Zr3In (I4/mmm) by DFT-PBE => min. plasma freq. over all directions 2.56 eV, largest principal value of the plasma frequency tensor 4.09 eV, r.m.s. velocity on the Fermi surface 3.39 10⁵ m/s, ρ × λ 13.6 10⁻¹⁶ Ω m², resistivity × electron MFP, best axis 11.1 10⁻¹⁶ Ω m², worst-axis ρλ product 24.8 10⁻¹⁶ Ω m²
Pd3Th (Pm-3m) by DFT-r2SCAN => min. plasma freq. over all directions 1.98 eV, largest principal value of the plasma frequency tensor 1.98 eV, r.m.s. velocity on the Fermi surface 2.53 10⁵ m/s, ρ × λ 48.9 10⁻¹⁶ Ω m², resistivity × electron MFP, best axis 48.9 10⁻¹⁶ Ω m², worst-axis ρλ product 48.9 10⁻¹⁶ Ω m²
PRhY (Pnma) by DFT-r2SCAN => min. plasma freq. over all directions 2.02 eV, largest principal value of the plasma frequency tensor 3.25 eV, r.m.s. velocity on the Fermi surface 3.10 10⁵ m/s, ρ × λ 19.9 10⁻¹⁶ Ω m², resistivity × electron MFP, best axis 15.5 10⁻¹⁶ Ω m², worst-axis ρλ product 40.9 10⁻¹⁶ Ω m²
B4MoRu4Ta (P1) by DFT-PBE => min. plasma freq. over all directions 1.72 eV, largest principal value of the plasma frequency tensor 2.31 eV, r.m.s. velocity on the Fermi surface 1.56 10⁵ m/s, ρ × λ 19.0 10⁻¹⁶ Ω m², resistivity × electron MFP, best axis 15.8 10⁻¹⁶ Ω m², worst-axis ρλ product 25.3 10⁻¹⁶ Ω m²
Hf3CuAu2In3 (P-4m2) by DFT-r2SCAN => min. plasma freq. over all directions 0.22 eV, largest principal value of the plasma frequency tensor 0.26 eV, r.m.s. velocity on the Fermi surface 1.82 10⁵ m/s, current spin polarization P (majority minus minority) 0.0 %
perovskite CaH3Ni by DFT-r2SCAN => min. plasma freq. over all directions 5.26 eV, largest principal value of the plasma frequency tensor 5.26 eV, r.m.s. velocity on the Fermi surface 7.45 10⁵ m/s, ρ × λ 13.3 10⁻¹⁶ Ω m², resistivity × electron MFP, best axis 13.3 10⁻¹⁶ Ω m², worst-axis ρλ product 13.3 10⁻¹⁶ Ω m²
Ba3IrN3 (P6_3/m) by DFT-PBEsol => min. plasma freq. over all directions 0.71 eV, largest principal value of the plasma frequency tensor 3.56 eV, r.m.s. velocity on the Fermi surface 2.48 10⁵ m/s, ρ × λ 29.6 10⁻¹⁶ Ω m², resistivity × electron MFP, best axis 11.1 10⁻¹⁶ Ω m², worst-axis ρλ product 182.2 10⁻¹⁶ Ω m²
CIY (C2/m) by r2SCAN+rVV10 => min. plasma freq. over all directions 0.59 eV, largest principal value of the plasma frequency tensor 4.24 eV, r.m.s. velocity on the Fermi surface 4.87 10⁵ m/s, ρ × λ 33.3 10⁻¹⁶ Ω m², resistivity × electron MFP, best axis 17.5 10⁻¹⁶ Ω m², worst-axis ρλ product 335.8 10⁻¹⁶ Ω m²
BaIr2P2 (I4/mmm) by DFT-r2SCAN => min. plasma freq. over all directions 4.15 eV, largest principal value of the plasma frequency tensor 4.43 eV, r.m.s. velocity on the Fermi surface 5.45 10⁵ m/s, ρ × λ 15.1 10⁻¹⁶ Ω m², resistivity × electron MFP, best axis 14.4 10⁻¹⁶ Ω m², worst-axis ρλ product 16.6 10⁻¹⁶ Ω m²
ScNi2Si2 (I4/mmm) by DFT-PBE => min. plasma freq. over all directions 4.29 eV, largest principal value of the plasma frequency tensor 5.97 eV, r.m.s. velocity on the Fermi surface 4.26 10⁵ m/s, ρ × λ 9.3 10⁻¹⁶ Ω m², resistivity × electron MFP, best axis 6.7 10⁻¹⁶ Ω m², worst-axis ρλ product 11.5 10⁻¹⁶ Ω m²
AlCu42Ni8Pa14 (P-6) by DFT-r2SCAN => min. plasma freq. over all directions 1.02 eV, largest principal value of the plasma frequency tensor 1.17 eV, a-axis plasma energy ħω_p 1.02 eV, b-axis plasma frequency 1.02 eV, c-axis plasma frequency 1.17 eV, r.m.s. velocity on the Fermi surface 1.04 10⁵ m/s
perovskite-type BInSc3 by DFT-r2SCAN => min. plasma freq. over all directions 2.81 eV, largest principal value of the plasma frequency tensor 2.81 eV, r.m.s. velocity on the Fermi surface 2.70 10⁵ m/s, ρ × λ 18.7 10⁻¹⁶ Ω m², resistivity × electron MFP, best axis 18.7 10⁻¹⁶ Ω m², worst-axis ρλ product 18.7 10⁻¹⁶ Ω m²
LaPPd (P6_3/mmc) by DFT-r2SCAN => min. plasma freq. over all directions 0.83 eV, largest principal value of the plasma frequency tensor 1.84 eV, r.m.s. velocity on the Fermi surface 3.82 10⁵ m/s, ρ × λ 84.2 10⁻¹⁶ Ω m², resistivity × electron MFP, best axis 64.9 10⁻¹⁶ Ω m², worst-axis ρλ product 207.0 10⁻¹⁶ Ω m²
Y3Sc3RuTe2 (P-62m) by DFT-PBE => min. plasma freq. over all directions 1.58 eV, largest principal value of the plasma frequency tensor 1.71 eV, r.m.s. velocity on the Fermi surface 1.55 10⁵ m/s, ρ × λ 32.1 10⁻¹⁶ Ω m², resistivity × electron MFP, best axis 29.7 10⁻¹⁶ Ω m², worst-axis ρλ product 33.5 10⁻¹⁶ Ω m²
As2CsRh2 (I4/mmm) by DFT-r2SCAN => min. plasma freq. over all directions 1.35 eV, largest principal value of the plasma frequency tensor 3.91 eV, r.m.s. velocity on the Fermi surface 5.88 10⁵ m/s, ρ × λ 27.3 10⁻¹⁶ Ω m², resistivity × electron MFP, best axis 19.3 10⁻¹⁶ Ω m², worst-axis ρλ product 159.6 10⁻¹⁶ Ω m²
GeHf2P (P6_3/mmc) by DFT-r2SCAN => min. plasma freq. over all directions 2.84 eV, largest principal value of the plasma frequency tensor 4.28 eV, r.m.s. velocity on the Fermi surface 4.43 10⁵ m/s, ρ × λ 15.2 10⁻¹⁶ Ω m², resistivity × electron MFP, best axis 12.2 10⁻¹⁶ Ω m², worst-axis ρλ product 29.5 10⁻¹⁶ Ω m²
Ac2BiPo (P4/mmm) by DFT-r2SCAN => min. plasma freq. over all directions 3.68 eV, largest principal value of the plasma frequency tensor 3.78 eV, r.m.s. velocity on the Fermi surface 7.30 10⁵ m/s, ρ × λ 26.4 10⁻¹⁶ Ω m², resistivity × electron MFP, best axis 26.2 10⁻¹⁶ Ω m², worst-axis ρλ product 26.6 10⁻¹⁶ Ω m²
INi2Po2 (R-3m) by DFT-r2SCAN => min. plasma freq. over all directions 1.60 eV, largest principal value of the plasma frequency tensor 4.15 eV, r.m.s. velocity on the Fermi surface 5.24 10⁵ m/s, ρ × λ 21.3 10⁻¹⁶ Ω m², resistivity × electron MFP, best axis 15.4 10⁻¹⁶ Ω m², worst-axis ρλ product 93.9 10⁻¹⁶ Ω m²